compound	space group	method	density of electronic states at εF [per eV per atom]
V6MnFe	P4/mmm	r2SCAN	0.78
ScHfTi	Cmcm	r2SCAN	0.88
Ti2CuIn	P4/mmm	r2SCAN	0.60
Y3Ru2Ir	P4/mmm	r2SCAN	0.50
CaPdAl5	P4/mmm	r2SCAN	0.26
Ce3ScHf2P6	C2/m	r2SCAN	0.70
Ag5Zn2Ga2	P-1	r2SCAN	0.28
Li5Ce3S8	R-3m	r2SCAN	0.80
PtAgAuZn	P4mm	r2SCAN	0.25
HfNi5Si	P4/mmm	r2SCAN	0.24
BaCoIn4	Pmma	r2SCAN	0.39
MgCu3Si2	Immm	r2SCAN	0.27